1. monoclinic LuPaO4 (space group C2/m, #12): r2SCAN total spin moment 0.00 μB per formula unit
2. Gd2TaSnC2 (space group P63/mmc): r2SCAN total spin moment 0.00 μB per formula unit